## RuMn<sub>2</sub>Ge (F-43m, #216)
r2SCAN + spin-orbit coupling results
magnetic anisotropy constant: 1.78 MJ/m³
magnetic anisotropy energy: 0.30 meV per magnetic atom

## Ti5TaFe6 (Cmmm)
r2SCAN + spin-orbit coupling results
magnetic anisotropy constant: 0.087 MJ/m³
magnetic anisotropy energy: 0.0078 meV per magnetic atom
spin magnetisation: 0.09 T

## Pt<sub>4</sub>FeMg<sub>3</sub> (P4/mmm, #123)
r2SCAN + spin-orbit coupling results
magnetic anisotropy constant: -4.50 MJ/m³
magnetic anisotropy energy: -3.4 meV per magnetic atom